crystal & symmetry & theory & cell volume V [Å³] & number of atoms in the cell \\
\hline
Ti$_{2}$Nb$_{3}$Mo$_{4}$ & P$\bar{3}$m1, #164 & DFT (r2SCAN) & 148.0 & 9 \\